DFT results

Crystal & Symmetry & Method & Result \\
\hline
Cs2KRhF6 & Fm-3m, #225 & GGA-PBEsol & cell volume 730.5 Å³; number of atoms in the cell 40; volume per atom 18.26 Å³ \\
TiIr & Cmmm & vdW-DF-C09 & volume of the conventional unit cell (8 atoms) 117.2 Å³ \\
Hg2Nb2O7 & Fd-3m, #227 & r2SCAN+rVV10 & unit-cell volume (88 atoms) 1141 Å³ \\
NP-LaPdSn & - & HSE & cell volume (12 atoms) 293.8 Å³ \\
HfSe5 & Cmcm, #63 & DFT-LDA & volume of the conventional unit cell (Z = 4) 587.3 Å³; volume per atom 24.47 Å³ \\
Ta2Pt2Se5Te3 & P3m1, #156 & r2SCAN+rVV10 & unit cell volume 289.9 Å³; number of formula units Z 1 \\
CoPd3Ge2Si2 & Pm & PET-OMat-S (machine-learned potential) & cell volume V (8 atoms) 119.4 Å³ \\
TaNb2N3 & Amm2, #38 & optB88-vdW & unit cell volume 132.4 Å³; number of atoms in the cell 12 \\